Within the RPA on the volume (on r²SCAN's orbitals), Th2Cu2Pb in P4/mbm is found to have a volume by the RPA of 23.25 Å³ per atom.